At the r²SCAN level, NaYPt$_6$Ag$_2$B$_2$ (P6/mmm, #191) shows a magnetization M of 0.00 μB per atom.
At the r2SCAN+rVV10 level, MnPS$_4$ (P$\bar{1}$, #2) shows a manganese electric field gradient (V$_{zz}$) of -2.14 ×10²¹ V/m², an asymmetry parameter η of the Mn EFG tensor of 0.94, an absolute value of eQV_zz/h at the manganese nucleus of 17.1 MHz, a highest Mn NQR frequency of 4.57 MHz, a phosphorus electric field gradient (V$_{zz}$) of -0.88 ×10²¹ V/m² and an asymmetry parameter η of the P EFG tensor of 0.88.